Calculated properties

LDA gives Co2NiAl (P4/mmm) (remark: other calculations of this phase find no net moment) a net moment per formula unit of 2.51 μB.

r²SCAN predicts that InV2O5 (Cmcm) (remark: the magnetic order is undecided) has a magnetic moment of 3.00 μB per formula unit.

r²SCAN predicts that ZrNb7In20 (Cmcm) has a net moment per formula unit of 0.00 μB.

RPBE gives lithium chromium oxide (LiCrO2) (C2/m) a magnetic moment of 0.00 μB/formula unit.

r²SCAN predicts that Sr4Mn2Cr2O11 (I4mm) has a net magnetic moment per formula unit of 6.64 μB.

r²SCAN gives Na3NbS4 (I-43m) a magnetic moment per formula unit of 0.00 μB.

HLE17 gives KCdCrBr6 (P312) (remark: another spin order may be lower) a total magnetic moment per formula unit of 3.00 μB.

r²SCAN gives tricadmium silicate (Cd3SiO5) (P-43m) a total spin moment of 0.00 μB per formula unit.

r²SCAN predicts that Fe3S4 (C2/m) has a total spin moment per formula unit of 4.21 μB.

r²SCAN gives RbFeIrAs2 (I-4m2) (remark: other calculations of this phase find no net moment) a total magnetic moment of 1.27 μB/formula unit.

HSE06 gives NaInTi2O6 (Pmc21) a magnetic moment of 0.00 μB per formula unit.

B3LYP gives Pt2B (P63/mmc) a net magnetic moment per formula unit of 0.00 μB.

r2SCAN+U gives CoMnV4O12 (C2/m) (remark: the magnetic order is undecided) a net moment of 2.00 μB/formula unit.

r²SCAN gives Rb2Ir2F13 (P-1) a magnetic moment of 5.00 μB/formula unit.

PBEsol gives CoRu3Ni3 (Imm2) (remark: another spin order may be lower) a net moment of 2.03 μB/formula unit.

PBEsol predicts that Co2In (C2/m) (remark: another spin order may be lower) has a magnetic moment of 2.81 μB per formula unit.